Computed values

Compound; Space group; Functional; Magnetization M [μB per atom]
Cu2S; P43212; DFT (r2SCAN); 0.00